Computed values

When TiAl on CdS(000-1) is calculated with r2SCAN, the specific interface energy γi is -0.09 J m⁻².
We ran r2SCAN on Pd2As on Si(001) and found that its specific interface energy γi is -0.32 J m⁻².
We ran r2SCAN on a film of Sr₅Ge₃ on SiGe (001) and found that its specific interface energy γi is -0.116 J m⁻².
When a film of In on diamond (111) is calculated with r2SCAN, the specific interface energy γi is 3.43 J m⁻².
We ran r2SCAN on NbCrN on AlSb(110) and found that its specific interface energy γi is 0.53 J m⁻².
We ran r2SCAN on ScCu on 4H-SiC(000-1) and found that its specific interface energy γi is 1.23 J m⁻².
We ran r2SCAN on ScCu2Ga on O-terminated diamond(111) and found that its specific interface energy γi is -5.21 J m⁻².
When YIr2 on AlN(000-1) is calculated with r2SCAN, the specific interface energy γi is 1.68 J m⁻².
When a film of NbGa₃ on diamond (001) is calculated with r2SCAN, the specific interface energy γi is 4.36 J m⁻².
We ran r2SCAN on a film of LaOs₂ on GaN (10-10) and found that its specific interface energy γi is 0.51 J m⁻².
When a film of ZrSi on H-terminated diamond (111) is calculated with r2SCAN, the specific interface energy γi is 0.84 J m⁻².
We ran r2SCAN on a film of Ta₂Si on Si (111), with Mg segregated at the interface and found that its specific interface energy γi is 1.27 J m⁻².
We ran r2SCAN on a film of TaSi₂ on CdS (000-1) and found that its specific interface energy γi is 1.59 J m⁻².
We ran r2SCAN on a film of CaMg₂ on CdS (0001) and found that its specific interface energy γi is -2.39 J m⁻².
When a film of Pt₂Si on In₂AsP (110) is calculated with r2SCAN, the specific interface energy γi is 0.76 J m⁻².
We ran r2SCAN on ScRu on 6H-SiC(0001) and found that its specific interface energy γi is 1.05 J m⁻².
When a film of IrO₂ on InAlAs₂ (110) is calculated with r2SCAN, the specific interface energy γi is -2.61 J m⁻².
When YPd3 on N-terminated diamond(110) is calculated with r2SCAN, the specific interface energy γi is 5.18 J m⁻².
When a film of Ti₂Ga on AlGaN₂ (0001) is calculated with r2SCAN, the specific interface energy γi is -0.52 J m⁻².
We ran r2SCAN on a film of HfSi₂ on Si (110), with As segregated at the interface and found that its specific interface energy γi is 1.08 J m⁻².
We ran r2SCAN on NiB on c-BN(001) and found that its specific interface energy γi is 3.77 J m⁻².
We ran r2SCAN on a film of AuGa on 3C-SiC (001) and found that its specific interface energy γi is 1.43 J m⁻².
We ran r2SCAN on La2Ni3 on InAlP2(110) and found that its specific interface energy γi is -2.23 J m⁻².
We ran r2SCAN on a film of AuPb₂ on AlGaAs₂ (110) and found that its specific interface energy γi is 0.63 J m⁻².